Calculated properties

Q: What does r²SCAN+U give for Ba2CoMoO6 in Fm-3m?
A: The volume of the conventional unit cell (40 atoms) is 532.4 Å³.

Q: What does r²SCAN give for Sc6Ge2AsS3 in C2/m?
A: The volume of the conventional unit cell is 465.4 Å³ and the number of formula units Z is 2.

Task: estimate the PBEsol result for Pt6SnSi2 in P-62m.
Answer: volume of the conventional unit cell (Z = 1) 139.4 Å³

Q: What does optPBE-vdW give for L12 TaCo3?
A: The volume of the conventional unit cell (Z = 1) is 48.27 Å³ and the volume per atom is 12.07 Å³.

Q: What does BLYP give for orthorhombic antimony pentaselenide in #43 (remark: doubtful: it relaxed to a cell whose proportions differ from the given one's by over 8%)?
A: The volume of the conventional unit cell (56 atoms) is 2449 Å³.

Task: estimate the r²SCAN0+SOC result for trigonal Li2Nb2Se3Te in #156.
Answer: volume of the conventional unit cell 151.7 Å³ and number of atoms in the cell 8

Task: estimate the HSE06 result for orthorhombic TaNb2Mn in #71.
Answer: volume of the conventional unit cell 128.7 Å³ and number of formula units Z 2

Task: estimate the HSE06 result for tetragonal Au4CuSn4 in #121.
Answer: volume of the conventional unit cell 397.4 Å³ and number of atoms in the cell 18